[DFT-r2SCAN] CsKBi₂Nb₂WO₁₂ [C2]: cell volume V (38 atoms) = 677.5 Å³
[MACE-MPA-0 (a learned potential that was trained on PBE), at its own relaxed structure and not DFT's] δ-titanium hydride: cell volume V (Z = 4) = 85.08 Å³
[r²SCAN+rVV10] YAl₃Se₆ [C2/c]: cell volume V = 1004 Å³, number of formula units Z = 4
[PET-MAD-S 1.6 (machine-learned potential)] PbZn₂S₂Se [P3m1]: cell volume V (Z = 1) = 149.7 Å³
[SevenNet-0 (machine-learned potential)] Sn₂Si₃C₅ [P3m1]: cell volume V = 128.3 Å³, number of formula units Z = 1
[r²SCAN+SOC] CaNb2Pt2 [I4/mmm]: cell volume V (Z = 2) = 206.8 Å³
[DFT-PBE] AsPS₄ [I4̄]: cell volume V (12 atoms) = 316.9 Å³
[r²SCAN+D4] NH₄Se₂Br₃ [C2]: cell volume V (20 atoms) = 473.0 Å³